{"compound": "Au3InAl(001) surface", "space_group": "P21/m", "system": "16.1 Å thick", "method": "r²SCAN-L", "density of states within about 0.2 eV of the Fermi level [states/eV per atom]": 0.305}